Calculated properties

We ran DFT-r2SCAN on Sn2In3Co2Zr4 in #10 and found that its ρλ along the worst axis is 43.2 ×10⁻¹⁶ Ω m².
When Y2NiRhO6 in P21/c is calculated with r2SCAN+U, the ρλ along the worst axis is 262 ×10⁻¹⁶ Ω m² and the spin polarization of the current is 100 %.
We ran DFT-r2SCAN on RhMo5Nb6 in #71 and found that its ρλ along the worst axis is 11.5 ×10⁻¹⁶ Ω m².
We ran DFT-r2SCAN on Ba2RhZn2 in C2/m and found that its ρλ along the worst axis is 32.2 ×10⁻¹⁶ Ω m².
We ran DFT-r2SCAN on AgPd6Cr in #123 and found that its ρλ along the worst axis is 13.9 ×10⁻¹⁶ Ω m².
When ZnNi2Zr in #194 is calculated with DFT-r2SCAN, the ρλ along the worst axis is 11.8 ×10⁻¹⁶ Ω m².
We ran DFT-r2SCAN on Rh2IrPt in R-3m and found that its ρλ along the worst axis is 5.85 ×10⁻¹⁶ Ω m².
When NaGe6As6 in #12 is calculated with DFT-r2SCAN, the ρλ along the worst axis is 66.7 ×10⁻¹⁶ Ω m².
We ran DFT-r2SCAN on Au5Pd5Mn2 in #12 and found that its ρλ along the worst axis is 14.9 ×10⁻¹⁶ Ω m² and its spin polarization of the current is 45 %.
When Ga7Mg12La2 in #147 is calculated with DFT-r2SCAN, the ρλ along the worst axis is 34.8 ×10⁻¹⁶ Ω m².
We ran DFT-r2SCAN on Y3Ru2Au in P4/mmm and found that its ρλ along the worst axis is 20.8 ×10⁻¹⁶ Ω m².
We ran DFT-r2SCAN on Ga5Al2 in C2/c and found that its ρλ along the worst axis is 10.6 ×10⁻¹⁶ Ω m².
We ran DFT-r2SCAN on RhTaB3 in #63 and found that its ρλ along the worst axis is 22.8 ×10⁻¹⁶ Ω m².
When ZnAg3Ba in #194 is calculated with DFT-r2SCAN, the ρλ along the worst axis is 17.4 ×10⁻¹⁶ Ω m².
We ran DFT-r2SCAN on SnInPd6Ba2 in #12 and found that its ρλ along the worst axis is 37.9 ×10⁻¹⁶ Ω m².
When La2CuAgAs2O2 in P-4m2 is calculated with DFT-r2SCAN, the ρλ along the worst axis is 123 ×10⁻¹⁶ Ω m².